## InGaSeS2 in Cc, (110) surface
DFT-r2SCAN results
remark: perhaps lowered by a distortion
surface energy: 0.40 J/m2